{"compound": "SnCl2", "space_group": "P212121", "system": "on the lattice of GeCl2", "method": "rVV10", "lowest zone-center optical phonon frequency (negative if imaginary) [cm⁻¹]": 37.64}